When CaGa2Br6 (R3) is calculated with r2SCAN+rVV10, the energy above the convex hull is 5 meV atom⁻¹, the atomisation energy per atom is 3.23 eV per atom and the mass density is 3.81 g cm⁻³.
We ran DFT-r2SCAN on Sr2SmCu2NbO8 (I4/mcm) and found that its incompressibility is 145 GPa.
We ran r2SCAN+rVV10 on Cs3H2I3 (P-1) and found that its 5p orbital population per Cs atom (occupied states) is 6.0, its normalized first moment of the occupied Cs 5p projected density of states about the VBM is -7.38 eV, its 1s orbital population per H atom (occupied states) is 1.0, its normalized first moment of the occupied H 1s projected density of states about the VBM is -5.47 eV, its 5p orbital population per I atom (occupied states) is 5.7 and its normalized first moment of the occupied I 5p projected density of states about the VBM is -0.61 eV.
We ran DFT-r2SCAN on NaLi5Zn3Se3S3 (P31m) (remark: without LO-TO splitting) and found that its maximum zone-center phonon frequency (no LO-TO splitting) is 422 cm^-1.
When valence-band holes in C2H6BaN8O4 (C2/c) is calculated with HSE06 with spin–orbit coupling (remark: The holes are so heavy that they may hop rather than move in bands, which the calculation assumes), the thermopower at 900 K for a doping level of 1e+18 cm⁻³ is 807 μV/K, the thermopower at 900 K for a doping level of 1e+19 cm⁻³ is 609 μV/K, the thermopower at 900 K for a doping level of 1e+20 cm⁻³ is 410 μV/K and the thermopower at 900 K for a doping level of 1e+21 cm⁻³ is 212 μV/K.
We ran DFT-r2SCAN on Sc2Pd9Te (P4/mmm) and found that its lightness in the CIE L*a*b* color space is 79, its colour parameter a* is 2, its b* is -5 and its CIELAB chroma C* is 5.
We ran DFT-r2SCAN on Sr3ScIrO6 (R-3c) (for T = 300 K) and found that its wavenumber below which vibrational modes carry 50% of the heat current is 77 cm^-1 and its wavenumber below which vibrational modes carry 90% of the heat current is 216 cm^-1.
We ran SG4 on La4Zn4SiGe3 (C2) and found that its V/N is 22.1 Å^3/atom.
We ran r2SCAN+rVV10 on C2H3F2NO (P21/c) and found that its incompressibility is 19 GPa.
When K3Cu2F7 (I4/mmm) is calculated with DFT-r2SCAN, the shear modulus G is 22.7 GPa, the Young's modulus E is 60.4 GPa, the Poisson's ratio σ is 0.33, the mass density is 3.68 g cm⁻³, the bulk modulus B is 58.2 GPa and the AU is 0.13.
When HgCrNpO6 (C2/c) is calculated with DFT-r2SCAN, the VB effective density of states at 300 K is 4.7e+19 cm⁻³, the spacing between the uppermost valence band and the next one of like spin is 0.17 eV and the energy separation between the spin-up and spin-down valence-band maxima is 0.87 eV.
We ran r2SCAN+rVV10 shifted to the HSE06 gap on ordered TlBr0.5Cl0.5 (P4/mmm) and found that its RI (long-wavelength limit) is 2.15, its clamped-ion dielectric permittivity ε(∞) is 4.62, its RI at 589 nm is 2.27, its static electronic birefringence is 0.002, its birefringence (λ = 589 nm) is 0.004 and its optical absorption edge at 1 μm⁻¹ (direct transitions only) is 2.88 eV.
We ran DFT-HSE06 on LaUO4 (R-3m) and found that its largest sphere-integrated U moment magnitude is 0.87 μB.
We ran r2SCAN+rVV10 on Ac3As2Se (Immm) and found that its heat of formation is -1.97 eV per atom.
We ran r2SCAN+rVV10 with HSE06 band edges on a H-for-S substitution in molybdenite (MoS2) (P63/mmc) (growth conditions most conducive to defect formation) and found that its defect formation energy at the valence band maximum (q = +1) is 1.64 eV, its defect formation energy at the valence band maximum (q = 0) is 1.92 eV, its defect formation energy at the valence band maximum (q = -1) is 2.76 eV and its defect formation energy at the valence band maximum (q = -2) is 4.71 eV.
We ran DFT-r2SCAN on NbWCrMn (F-43m) and found that its interband contribution to ε2 at 0.5 eV is 81, its interband contribution to ε2 at 0.75 eV is 38, its interband contribution to ε2 at 1 eV is 34, its interband contribution to ε2 at 1.25 eV is 49, its interband contribution to ε2 at 1.5 eV is 64 and its interband contribution to ε2 at 2 eV is 41.